Calculated properties

Calculations on 3R-CuLaO2 with DFT-r2SCAN yield a mean linear CTE at 300 K of 3.6 10⁻⁶/K, a linear thermal expansivity α averaged over the range 300–1000 K of 4.6 10⁻⁶/K, a full-QHA average linear expansion coefficient α at 300 K of 3.7 10⁻⁶/K, a mean Gruneisen coefficient γ(300 K) of 0.59, an isochoric temperature derivative of pressure at 300 K of 1.1 MPa/K and a zero-point volume expansion of 0.50 % of volume.

With r2SCAN+rVV10, we obtain for Lu2EuSe4 in Pnma a mean Eu Bader volume of 20.6 Å^3, a mean Lu Bader volume of 14.4 Å^3 and a mean Se Bader volume of 32.7 Å^3.

With DFT-r2SCAN, we obtain for Al5ZnSc2 in Pbam a shortest Zn–Al bond length of 2.86 Å and a shortest Sc–Al bond length of 2.87 Å.

Calculations on MgRuZn in Imma with DFT-r2SCAN yield a B0 of 129 GPa.

With DFT-r2SCAN, we obtain for Al8CaSr3 in P3m1 an Im ε_inter at ħω = 3 eV of 14 and an Im ε_inter at ħω = 5 eV of 4.6.

With r2SCAN with spin–orbit coupling, we obtain for electron transport in lanthanum orthotantalate in Cmc21 a maximum S²σ/τ at 300 K of 12 ×10¹⁰ W/(m K² s), a maximum S²σ/τ at 600 K of 30 ×10¹⁰ W/(m K² s) and a maximum S²σ/τ at 900 K of 46 ×10¹⁰ W/(m K² s).

With r2SCAN+rVV10, we obtain for FeCaB in P4/nmm a mean Ca Bader volume of 19.9 Å^3, a mean Fe Bader volume of 12.0 Å^3 and a mean B Bader volume of 16.3 Å^3.

With r2SCAN+rVV10, we obtain for AuSbF2 in Cmcm an enthalpy of formation of -1.4 eV atom⁻¹.

Calculations on VN(100)/ML PtS2 with r2SCAN+rVV10 (remark: the sheet didn't stay whole) yield an unrelaxed separation energy per unit area of 1.210 J/m², an equilibrium interlayer distance deq of 2.563 Å, a work function Φ of the contact of 3.778 eV and a sheet-induced vacuum level shift of 1.278 eV.

With DFT-PBEsol, we obtain for CuRhYLa in Amm2 a lowest q = 0 optical phonon frequency ν_opt (minus sign if imaginary) of 70.76 cm-1.

With r2SCAN with spin–orbit coupling, we obtain for hole transport in BiOS in I4/mmm (remark: The undoped crystal's own electrons and holes change the coefficient by 10 μV/K or more up to 10¹⁹ per cm³ at 600 K and up to 10²⁰ at 900 K, and the second set's often at heavier doping and lower temperature too. Those values hang on the gap, and on giving electrons and holes the same relaxation time. r2SCAN usually makes a gap too narrow. HSE06 gives these bands a gap of 0.92 eV) a Seebeck coefficient α for a doping density of 1e+18/cm³ at 300 K of 667 μV K⁻¹, a Seebeck coefficient α for a doping density of 1e+19/cm³ at 300 K of 469 μV K⁻¹, a Seebeck coefficient α for a doping density of 1e+20/cm³ at 300 K of 273 μV K⁻¹ and a Seebeck coefficient α for a doping density of 1e+21/cm³ at 300 K of 92 μV K⁻¹.

With r2SCAN+rVV10, we obtain for Al(110) deposited on Cs2PtC2(10-10) (remark: this method failed a lab check: work of separation) a work of separation per unit area of 0.323 J/m².

Calculations on P migration by the vacancy mechanism in SiC (3C, on Si's site, paired with a vacancy of Si, charge 0, unpaired electrons: 1) with RPA+ on HSE06's orbitals (remark: The program warned of lost_moment; this method missed its lab check) yield a migration barrier in all three dimensions of 5.14 eV.

With DFT-r2SCAN, we obtain for ErSeO3F in P21/c a 2p-projected electron count per F site in the occupied bands of 5.6 and a centroid of the occupied F 2p PDOS (E_VBM = 0) of -3.47 eV.

With r2SCAN with spin–orbit coupling, we obtain for holes in CdGaAsS in R3m (remark: The undoped crystal's own electrons and holes change the coefficient by 10 μV/K or more up to 10¹⁸ per cm³ at 900 K, and the second set's often at heavier doping and lower temperature too. Those values hang on the gap, and on giving electrons and holes the same relaxation time. r2SCAN usually makes a gap too narrow. HSE06 gives these bands a gap of 1.30 eV) a maximum S²σ/τ at 300 K of 6.6 ×10¹⁰ W/(m K² s), a maximum S²σ/τ at 600 K of 19 ×10¹⁰ W/(m K² s) and a maximum S²σ/τ at 900 K of 35 ×10¹⁰ W/(m K² s).

With DFT-r2SCAN, we obtain for the (102) C11b niobium disilicide surface in I4/mmm an E_vac − EF of 4.6 eV. In experiments on NbSi2 (P6222), the work function is 4.18 eV (298 K).

With DFT-PBEsol, we obtain for Ga4NiRu2Y in R-3m a lowest q = 0 optical phonon frequency ν_opt (minus sign if imaginary) of 89.43 cm-1.

Calculations on AlGaSrS4 in P4/nbm with DFT-r2SCAN yield an optical permittivity ε_opt of 4.52, an ε0 − ε∞ of 3.94, a n of 2.13, a refractive index anisotropy (Δn) of 0.174, a reflectivity below the band gap of 0.130 and an electronic polarisability of 21.5 Å³ per formula unit.

Calculations on IrLaBa2O6 in Fm-3m with DFT-r2SCAN yield a density of states at the Fermi level of 0.33 per eV per atom.

Calculations on TlNa2SbS4 in P-421c with r2SCAN+rVV10 yield a shortest Sb–S bond length of 2.35 Å, a shortest Na–S bond length of 2.86 Å and a shortest Tl–S bond length of 3.28 Å.

With r2SCAN+rVV10, we obtain for Bi5In3Ba2 in Ibam a plasma frequency ωp of 2.34 eV, a Fermi velocity vF (rms) of 4.75 ×10⁵ m/s, a ρ0λ product of 47.3 ×10⁻¹⁶ Ω m², a smallest principal plasma frequency of 0.76 eV, a maximum plasma frequency of 3.51 eV and a ρλ product along the best axis of 22.5 ×10⁻¹⁶ Ω m².

With DFT-r2SCAN, we obtain for the (015) Ni4La3P4 surface in Immm (NSP calculation) an E_vac − EF of 3.8 eV.

Calculations on NpSr2Rb3S6 in C2/m with r2SCAN+rVV10 yield an enthalpy of formation of -1.9 eV atom⁻¹.

Calculations on ZnRu3V2 in P4/mmm with HSE12 yield a B0 of 253 GPa.

Calculations on AgCe2LiO2Te2 in P-4m2 with DFT-r2SCAN yield a size of the spin moment per cerium atom with spin-orbit interaction included of 0.93 μB and a total ms (with SOC) of 1.98 μB per formula unit.

With r2SCAN+rVV10 shifted to the HSE06 gap, we obtain for CdBaK2P2 in Pmc21 a static refractive index n(0) of 2.80, an optical permittivity ε_opt of 7.85, a refractive index at a wavelength of 589 nm of 3.25, a long-wavelength birefringence of 0.112, a refractive-index anisotropy at 589 nm of 0.304 and an optical absorption edge at 1 μm⁻¹ (direct transitions only) of 1.24 eV.

Calculations on V4MgO10 in P21 with r2SCAN+U yield a shear modulus μ of 33 GPa and a Young's modulus of 85 GPa.

With DFT-r2SCAN, we obtain for Mo6V2Nb in P-1 a ρ × λ (worst axis) of 9.58 ×10⁻¹⁶ Ω m².

With r2SCAN+U, we obtain for Mo3AlSr6O14 in C2 a hull distance of 4 meV/atom and a ρ_calc of 5.57 g/cm3.

Calculations on N_Se in ScAgBaSe3 in P21/m (Wyckoff position 2e at (0.54, 0.25, 0.36)) with r2SCAN+rVV10 with HSE06 band edges yield a (0/−1) thermodynamic transition level above the valence band edge of 0.03 eV and a (0/−1) thermodynamic transition level below the conduction band edge of 1.39 eV.

Calculations on TiSiO4 in I-4 with DFT-PBEsol yield a cell volume per atom of 20 Å³/atom.

With r2SCAN+U, we obtain for Ni2CuTeO6 in P1 an enthalpy of formation of -1.1 eV atom⁻¹.